Calculated properties

According to DFT (r2SCAN), NiSi<sub>3</sub>Zr<sub>2</sub> [Fmmm, orthorhombic] has a CIE L* of 76, a CIE a* of 1, a CIE 1976 b* coordinate of 1 and a CIELAB chroma C* of 1.
At the DFT (r2SCAN) level, L12-ordered CuPt<sub>3</sub> shows a CIE L* of 89, a CIE a* of -2, a CIE 1976 b* coordinate of 5 and a CIELAB chroma C* of 5.